DFT results

| Crystal | Space group | Case | Theory | Bulk resistivity at room temperature [uOhm cm] |
|---|---|---|---|---|
| Mg2RuY2 | I4/mmm, No. 139 | - | r2SCAN meta-GGA | 12.0 |
| FeNiPt2 | P4/mmm, No. 123 | - | DFT (PBEsol) | 4.2 |
| Au3TaZn2 | P4/mmm, No. 123 | - | r2SCAN meta-GGA | 12.2 |
| CaGa2Sr3 | P4/mmm, No. 123 | - | DFT (PBEsol) | 53.5 |
| C12Rh5Y8 | C2/m, No. 12 | - | DFT (PBEsol) | 100.0 |
| ScY2Zn3 | P4/mmm, No. 123 | - | DFT (PBEsol) | 66.3 |
| PtCd5 | P-62m | on the lattice of PtAg5 | r2SCAN meta-GGA | 4.4 |
| β-tungsten diphosphide | - | - | PBEsol with spin–orbit coupling | 38.0 |